First-principles data

At the DFT-r2SCAN level, HfNi4Be2Si2 (P4/mmm) (partner: Cu(001)) shows a W_adh with Cu(001) (DFT, r²SCAN) of 3.13 J m-2.